| crystal | symmetry | method | remark | result |
|---|---|---|---|---|
| amorphous La58Ba42 oxide | - | r²SCAN+rVV10 | a learned potential made the glass | vibrational entropy at 300 K 3.67 k_B per atom; ZPVE 41.6 meV atom⁻¹ |
| Al9 Sr1 V2 | P6/mmm, #191 | PBEsol+DMFT | - | Sommerfeld coefficient γ 20.52 mJ/(mol K²) |